{"formula": "monoclinic hafnium oxide", "sg": "P2_1/c", "case": "(Al_{Hf}–F_{O}) defect complex", "xc": "HSE06", "remark": "shallow levels aren't counted", "lowest stable charge [e]": 0}